Ta3Ru in Fm-3m was studied in r²SCAN, where its ρ equals 16.09 g/cc, its mean NN distance equals 2.784 Å, its unit cell dimension a equals 6.430 Å and its average distance from the Ru site to its 8 nearest neighbors equals 2.784 Å.

Within r²SCAN, monoclinic CuAu5 in #12 is found to have an EFG tensor eigenvalue V_zz for Cu of 0.81 ×10²¹ V/m², an EFG asymmetry parameter η at the Cu site of 0.88, a magnitude of C_Q(Cu) of 4.29 MHz and a highest pure quadrupole resonance frequency of copper of 2.40 MHz.

Vac_Se in tetragonal Ba2TeSe2 in #139 was studied in DD-RSH-CAM, where its (0/2+) thermodynamic transition level above the valence band edge equals 0.42 eV and its (0/2+) thermodynamic transition level below the conduction band edge equals 1.84 eV.

Holes in topaz (Al2SiO4F2) was studied in r²SCAN + spin-orbit coupling, where its maximum PF/τ at room temperature equals 8.1 ×10¹⁰ W/(m K² s), its maximum PF/τ at 600 K equals 18 ×10¹⁰ W/(m K² s) and its maximum PF/τ at 900 K equals 23 ×10¹⁰ W/(m K² s).

Within r²SCAN, CuPt-type In0.5Al0.5P (+2% uniaxial strain along [0001]) is found to have a unit cell dimension a of 4.001 Å, a lattice parameter c of 20.12 Å, a ρ of 3.639 g/cc, a mean NN distance of 2.425 Å, a min. In–1NN distance of 2.514 Å and a distance from indium to the furthest atom in its first coordination sphere of 2.586 Å.

Within r²SCAN, the (11-20) surface of Ge3Si2C in P3m1 (9.2 Å film) is found to have a surface electron affinity χ of 4.6 eV.

Within r²SCAN, tetragonal Ir3Ge in #140 is found to have a nearest-neighbour Ir–Ge distance of 2.48 Å.

Mg2HgSe3 in Cc was studied in r²SCAN+rVV10, where its mean atoms-in-molecules (AIM) basin volume for Mg equals 6.8 Å^3, its mean atoms-in-molecules (AIM) basin volume for Hg equals 26.9 Å^3 and its mean atoms-in-molecules (AIM) basin volume for Se equals 40.4 Å^3.

rhombohedral Cu9Sn8Bi3 in #166 was studied in r²SCAN+rVV10, where its G equals 33 GPa and its Young's modulus equals 87 GPa.

Hf on Al's site in wurtzite AlN in P63mc was studied in HSE (remark: another spin is within 0.1 eV), where its net spin magnetic moment m_s at defect charge -1 equals 2 μB.

Within HSE, monoclinic Ag3MnCl8 in #12 is found to have a calculated band gap of 0.6 eV.

orthorhombic NbVFe in #59 (2 + 2 superlattice) was studied in GGA-PBEsol, where its K_0 equals 223 GPa.

Within r²SCAN+rVV10, monoclinic MgSn2Br6 in #12 is found to have a calculated smallest direct band-gap energy E_g,dir of 2.93 eV and a calculated fundamental gap including spin–orbit effects of 2.77 eV.

LuCuZnAs2 in P3m1 was studied in r²SCAN, where its heat of formation equals -0.7 eV per atom.

Within r²SCAN, rhombohedral BaAl2ZrO6 in #155 is found to have a volume per atom of 11 Å^3/atom.

trigonal Y2H2TeSe in #164 was studied in HSE, where its calculated band gap equals 2.4 eV.